First-principles data

Within LAK, TaSTe (F-43m) is found to have a cell volume V (48 atoms) of 1248 Å³.
Ca2MgS3 (Immm) was studied in HSE06, where its cell volume V (Z = 2) equals 255.5 Å³.
wurtzite SiGe (P63mc) was studied in LDA, where its cell volume V equals 82.27 Å³, its number of formula units Z equals 2 and its volume per atom equals 20.57 Å³.
CsInSe₂ (C2/c, No. 15) was studied in r2SCAN+D4, where its unit-cell volume (16 atoms) equals 598.9 Å³ and its volume per atom equals 37.43 Å³.
Within PET-OMat-S (machine-learned potential), SnSiGe2 (R3m) is found to have a volume of the unit cell (hexagonal axes) of 309.8 Å³, a number of atoms in the cell of 12 and a volume per atom of 25.82 Å³.
Within r2SCAN, VPdPt₆ (P4/mmm, No. 123) is found to have a conventional cell volume of 119.3 Å³, a number of formula units Z of 1 and a volume per atom of 14.91 Å³.
RbCuZnS₂ (I-4m2, No. 119) was studied in HSEsol, where its volume of the conventional unit cell equals 205.0 Å³, its number of atoms in the cell equals 10 and its volume per atom equals 20.50 Å³.
Sn₃V₂S₂Se₈ (P3m1, No. 156) was studied in PBE+D3(BJ), where its unit cell volume equals 336.9 Å³ and its number of formula units Z equals 1.
Within r2SCAN, LiCuSe (F-43m, No. 216) is found to have a unit cell volume of 195.5 Å³ and a number of atoms in the cell of 12.
Within r2SCAN, PrPdZn (P-62m, No. 189) is found to have a volume of the unit cell (Z = 3) of 191.1 Å³.
W (P6/mmm, No. 191) was studied in MACE-MPA-0 (machine-learned potential), where its conventional cell volume equals 50.14 Å³, its number of atoms in the cell equals 3 and its volume per atom equals 16.71 Å³.
aragonite-type LaBO₃ was studied in PBE, where its unit cell volume equals 253.0 Å³ and its number of atoms in the cell equals 20.
Within r2SCAN+rVV10, BaPd₂Bi₂ (P2₁/m, No. 11) is found to have a conventional cell volume (Z = 2) of 260.3 Å³.
HfSi₅N₈ (I-4, No. 82) was studied in PBEsol, where its volume of the conventional unit cell (Z = 2) equals 293.8 Å³.
Within Stillinger-Weber (force field), Cd₂SSe (R3m, No. 160) is found to have a unit-cell volume (hexagonal axes) of 314.8 Å³ and a number of formula units Z of 3.
Within SevenNet-l3i5 (machine-learned potential), NbSiC2 (R3m) is found to have a unit-cell volume (hexagonal axes, Z = 3) of 148.8 Å³.
Within r2SCAN+rVV10, RbRhAs (P4/nmm, No. 129) is found to have a unit-cell volume (6 atoms) of 180.3 Å³.
RbZn₄P₃ (P4/mmm, No. 123) was studied in HSE06, where its unit cell volume (Z = 1) equals 169.0 Å³.
Within r2SCAN, KCuHF₆ (P1, No. 1) is found to have a unit cell volume of 114.7 Å³ and a number of atoms in the cell of 9.
Within PBEsol, CdHgS₂ (Pna2₁, No. 33) is found to have a cell volume of 400.4 Å³ and a number of formula units Z of 4.
Within r2SCAN+D3(BJ), TiNb₅N₆ (P-62m, No. 189) is found to have a unit cell volume of 124.1 Å³ and a number of atoms in the cell of 12.
ZrTiPt₂Si₂ (P-4m2, No. 115) was studied in PBEsol, where its volume of the unit cell (6 atoms) equals 105.8 Å³ and its volume per atom equals 17.64 Å³.
Within r2SCAN, SrRhCuIn (R3m, No. 160) is found to have a unit cell volume (hexagonal axes) of 281.8 Å³ and a number of formula units Z of 3.
ZrNbMo₂ (P2/m, No. 10) was studied in PBEsol, where its unit cell volume (4 atoms) equals 68.21 Å³.